DFT results

Hf2ZrAlN (space group Cmcm, no. 63) / r2SCAN / magnetic moment per formula unit 0.00 μB